DFT results

| crystal | space group | functional | remark | result |
|---|---|---|---|---|
| HfLa₂O₅ | Cmcm | r²SCAN | - | unit cell volume 561.9 Å³; number of formula units Z 4 |
| AgTiB | Cmcm | GGA-PBEsol | - | unit cell volume 147.5 Å³; number of formula units Z 4; volume per atom 12.29 Å³ |
| silicon pyrophosphate | Pa3̄ | MS2 | - | unit cell volume 447.2 Å³; number of formula units Z 4 |
| Zn₃MgSe₂TeS | Cm | B1WC | - | unit cell volume 378.8 Å³; number of formula units Z 2 |
| InS | R-3m | r2SCAN+D3(BJ)-ATM | - | unit cell volume (hexagonal axes, 12 atoms) 320.0 Å³ |
| TaZr₂C₂N | P3̄m1 | GGA-PBEsol | - | unit cell volume 70.68 Å³; number of atoms in the cell 6 |
| ZnMgTe₂ | R3̄m | r²SCAN | - | unit cell volume (hexagonal axes) 299.9 Å³; number of formula units Z 3 |
| CuCd₅ | P4/mmm | MACE-MPA-0 (machine-learned potential) | - | unit cell volume (Z = 1) 122.0 Å³ |
| AlHfSc₁₄ | Amm2 | r²SCAN | - | unit cell volume (Z = 2) 768.6 Å³; volume per atom 24.02 Å³ |
| SnFeCo₂ | P4/mmm | GGA-PBEsol | - | unit cell volume 51.55 Å³; number of atoms in the cell 4; volume per atom 12.89 Å³ |
| InTiScC | P6̄m2 | PET-OMat-S (machine-learned potential) | - | unit cell volume (8 atoms) 134.5 Å³ |
| Mo3W3Pt2 | R32 | OFR2 | - | unit cell volume (hexagonal axes) 370.5 Å³; number of formula units Z 3 |
| FeSc₆Te₂ | P6̄2m | LDA | - | unit cell volume 182.2 Å³; number of atoms in the cell 9; volume per atom 20.24 Å³ |
| dinickel germanide | P6₃/mmc | PET-OMat-S (machine-learned potential) | - | unit cell volume (Z = 2) 71.08 Å³ |
| SnAg₂Se₃ | Imm2 | r²SCAN | - | unit cell volume 334.3 Å³; number of atoms in the cell 12 |
| lanthanum diselenide | Immm | N12 | - | unit cell volume 343.8 Å³; number of formula units Z 4 |
| copper(I) dichromate | C2/c | r2SCAN+U | - | unit cell volume 555.7 Å³; number of atoms in the cell 44; volume per atom 12.63 Å³ |
| Ge₃MoSe₆ | P1̄ | r2SCAN+rVV10 | - | unit cell volume 2049 Å³; number of formula units Z 8 |
| FeMnCsO₆ | P3̄1c | PET-OMat-S (machine-learned potential) | not the ground state | unit cell volume (Z = 2) 293.4 Å³ |
| GaAl₅Tl₆S₃Se₉ | P31m | r2SCAN+D3(BJ) | - | unit cell volume (Z = 1) 645.8 Å³; volume per atom 26.91 Å³ |
| LaAu2Ge2 | I4/mmm | r²SCAN | - | unit cell volume 209.6 Å³; number of atoms in the cell 10 |
| Ag₃CuBr₄ | P4̄3m | GGA-PBEsol | - | unit cell volume 215.4 Å³; number of formula units Z 1 |
| TiW₄C₅ | Amm2 | r2SCAN+SOC | - | unit cell volume 209.1 Å³; number of formula units Z 2 |
| neodymium iridate pyrochlore | - | r²SCAN | - | unit cell volume 1123 Å³; number of atoms in the cell 88 |